{"formula": "Au2Ba4O", "sg": "P21/m, no. 11", "xc": "r2SCAN", "energy above hull [meV/atom]": 33, "cohesive energy [eV/atom]": 3.77, "states at Fermi level [per eV per atom]": 0.54, "unenhanced Sommerfeld coefficient [mJ/(mol K²)]": 8.89, "density [g/cm³]": 6.04, "formation energy with spin-orbit coupling [eV/atom]": -1.221}
{"formula": "HfCrN", "sg": "P4/nmm, no. 129", "xc": "r2SCAN", "energy above hull [meV/atom]": 68, "cohesive energy [eV/atom]": 6.09, "states at Fermi level [per eV per atom]": 0.45, "unenhanced Sommerfeld coefficient [mJ/(mol K²)]": 3.15, "density [g/cm³]": 11.1, "formation energy with spin-orbit coupling [eV/atom]": -1.209}
{"formula": "Ga2V3NbC2", "sg": "P3m1, no. 156", "xc": "r2SCAN", "energy above hull [meV/atom]": 26, "cohesive energy [eV/atom]": 5.73, "states at Fermi level [per eV per atom]": 0.58, "unenhanced Sommerfeld coefficient [mJ/(mol K²)]": 10.88, "density [g/cm³]": 6.80}
{"formula": "ZrHfSi", "sg": "Fmmm, no. 69", "xc": "r2SCAN", "energy above hull [meV/atom]": 3, "cohesive energy [eV/atom]": 6.38, "states at Fermi level [per eV per atom]": 0.43, "unenhanced Sommerfeld coefficient [mJ/(mol K²)]": 3.03, "density [g/cm³]": 8.70, "formation energy with spin-orbit coupling [eV/atom]": -0.805}